We ran r²SCAN on BaSn4 (Cmcm) and found that its theoretical band gap is 0.00 eV.
We ran PBEsol on Rh₃B₂ (Imma, orthorhombic) and found that its theoretical band gap is 0.00 eV.